{"formula": "ZrCo4Ag", "sg": "F-43m, cubic", "xc": "r²SCAN", "intraband plasma frequency [eV]": 3.90, "root mean square (RMS) electron velocity on the Fermi surface [×10⁵ m/s]": 2.72, "bulk resistivity × electron mean free path [×10⁻¹⁶ Ω m²]": 10.4, "spin polarization of the current [%]": 36}
{"formula": "BaSrAs6", "sg": "Cm, monoclinic", "xc": "HSE06+SOC", "S_undoped(300 K) with DOS scattering [μV/K]": 60, "S_undoped(600 K) with DOS scattering [μV/K]": 12, "S_undoped(900 K) with DOS scattering [μV/K]": 6}
{"formula": "MnWN2", "sg": "Pbcm, orthorhombic", "xc": "r²SCAN", "hull distance [meV atom⁻¹]": 0.0, "energy of cohesion [eV atom⁻¹]": 5.82, "crystal density [g/cc]": 10.91, "formation energy E_f calculated with spin–orbit coupling (SOC) [eV atom⁻¹]": -0.610}
{"formula": "BaSr2ZrAl2O9", "sg": "P-3m1, trigonal", "case": "+0.5% biaxial strain in the (0001) plane", "xc": "r²SCAN", "lowest ω_opt(Γ) (< 0 if imaginary) [cm-1]": 109.6}
{"formula": "C18H28N2O9", "sg": "C2, monoclinic", "xc": "HSE", "calculated smallest valence-to-conduction band separation at the same k-point [eV]": 5.40, "calculated Eg (with SOC) [eV]": 5.36}
{"formula": "tetragonal PdHg (110)/hexagonal Ru (10-10)", "xc": "r2SCAN+rVV10", "W_sep [J m⁻²]": 3.00, "d_min (film–substrate) [Å]": 2.50, "ΔΦ (film relative to the substrate) [eV]": -0.385}
{"formula": "Fe5Si2B", "sg": "I4/mcm", "xc": "PBEsol+DMFT at 600 K with a fixed double counting, paramagnetic", "gap in the paramagnetic DMFT spectral function [eV]": 0.0, "m*/m_band (DMFT)": 2.26, "DMFT Sommerfeld coefficient Cel/T per formula unit [mJ/(mol K²)]": 70.0, "largest equal-time local moment along one axis in DMFT [μB]": 1.98, "largest long-time local moment (z component, paramagnetic DMFT) [μB]": 1.07}
{"formula": "Ni2SiO4", "sg": "Fd-3m, cubic", "case": "+1.6% biaxial strain in the (110) plane", "xc": "optB88-vdW", "calculated energy band gap [eV]": 0.78}
{"formula": "scheelite-type CaMoO4", "sg": "I4_1/a, tetragonal", "xc": "r²SCAN", "conduction-band Fröhlich electron–phonon coupling constant": 4.65, "polaronic binding energy of a conduction electron [meV]": 300, "polaron mass for electrons [mₑ]": 10, "Frohlich coupling strength for holes": 4.66, "polaron binding energy Ep (holes) [meV]": 302, "average LO phonon energy [meV]": 60}
{"formula": "Rb2CoF6", "sg": "Fm-3m, cubic", "xc": "r2SCAN+U", "mean force-constant self-term for Rb [N/m]": 37, "mean force-constant self-term for Co [N/m]": 737, "mean force-constant self-term for F [N/m]": 139}
{"formula": "AgTaO3", "sg": "Pm-3m, cubic", "case": "on the lattice of KTaO3", "xc": "PET-OMat-S (machine-learned potential)", "vL (polycrystal) [km/s]": 5.842, "polycrystalline transverse sound velocity [km/s]": 3.048, "elastic Debye temperature θD [K]": 431.1}
{"formula": "PbGa2Br2Cl2", "sg": "C2/m, monoclinic", "xc": "r2SCAN+rVV10", "principal component of the electric field gradient at the lead site [×10²¹ V/m²]": 5.62, "ηQ(Pb)": 0.28, "principal component of the electric field gradient at the gallium site [×10²¹ V/m²]": 1.73, "ηQ(Ga)": 0.98, "modulus of the gallium nuclear quadrupole coupling e²Qq/h [MHz]": 7.14, "Ga NQR frequency ν_NQR (highest line) [MHz]": 4.10}
{"formula": "CdSbBr", "sg": "P2_1/m, monoclinic", "case": "on the lattice of CdSbI", "xc": "r2SCAN+D3(BJ)", "calculated direct band gap [eV]": 0.291}
{"formula": "C4H6N4O", "sg": "P2_1/c, monoclinic", "xc": "r2SCAN+rVV10 shifted to the HSE06 gap", "zero-frequency electronic refractive index": 1.83, "clamped-ion dielectric permittivity ε(∞)": 3.36, "n(589 nm)": 1.88, "zero-frequency electronic birefringence Δn(0)": 0.520, "589 nm birefringence": 0.586, "Abbe value": 23}
{"formula": "amorphous germanium-tellurium-selenium (36 at.% Ge, 42 at.% Te and 22 at.% Se)", "xc": "r2SCAN+rVV10", "remark": "a learned potential made the glass", "site-averaged Ge Born charge [e]": 2.23, "site-averaged Se Born charge [e]": -1.84, "site-averaged Te Born charge [e]": -0.95}
{"formula": "TlNO3-III", "sg": "Pnma, orthorhombic", "xc": "r²SCAN", "Pugh's ratio B/G": 2.71, "speed of longitudinal sound waves [km/s]": 2.69, "speed of sound (transverse waves) [km/s]": 1.34, "mean acoustic wave velocity [km/s]": 1.50, "Debye temperature TD [K]": 181, "minimum phonon thermal conductivity [W m⁻¹ K⁻¹]": 0.49}
{"formula": "TiMnPd2", "sg": "I4/mmm, tetragonal", "xc": "r²SCAN", "principal component of the electric field gradient at the titanium site [×10²¹ V/m²]": 0.39, "ηQ(Ti)": 0.00, "modulus of the titanium nuclear quadrupole coupling e²Qq/h [MHz]": 2.31, "Ti NQR frequency ν_NQR (highest line) [MHz]": 0.496, "principal component of the electric field gradient at the manganese site [×10²¹ V/m²]": -0.89, "ηQ(Mn)": 0.00}
{"formula": "RbSm3F10", "sg": "Fm-3m, cubic", "case": "(100)-oriented surface, top layer Sm, then a half layer of Rb and 4 F", "xc": "r²SCAN", "remark": "4f levels left out", "occupied surface-state energy relative to the VBM [eV]": 0.12, "lowest empty surface level below the bottom of the conduction band [eV]": 0.36, "tensile surface stress τ averaged over in-plane directions [N/m]": 0.2}
{"formula": "CoAl (110) deposited on C54-type TiSi2 (111)", "xc": "r2SCAN+rVV10", "W_sep [J m⁻²]": 3.29, "work of adhesion (capped at twice the metal surface energy) [J m⁻²]": 3.29, "angle of contact [degrees]": 77, "interfacial distance [Å]": 1.61}
{"formula": "Y2FeGa3", "sg": "P6_3/mmc, hexagonal", "xc": "r²SCAN", "number of 4p electrons per gallium atom in filled states": 2.4, "gallium 4p band centre (filled states only, Fermi level at zero) [eV]": -3.03}
{"formula": "Al4N3As", "sg": "Pmm2, orthorhombic", "xc": "r²SCAN", "atomic volume [Å³ per atom]": 12.6}
{"formula": "orthorhombic Sr3GeO (010)/monoclinic BiVO4 (010)", "xc": "r2SCAN+rVV10", "W_sep [J m⁻²]": 1.44, "d_min (film–substrate) [Å]": 2.10}
{"formula": "Ge (111) contacted by Pt3Si", "xc": "r2SCAN with HSE06 band edges", "Schottky barrier height for electrons [eV]": 0.718, "Schottky barrier height for holes [eV]": -0.0659}
{"formula": "CsBeCrS3", "sg": "Cmcm, orthorhombic", "xc": "r²SCAN", "atomic volume [Å³ per atom]": 21.9}